Formula; Symmetry; Theory; Unit-cell volume [Å³]; Number of formula units Z
W2GaCuO8; P2, monoclinic; PBE; 133.5; 1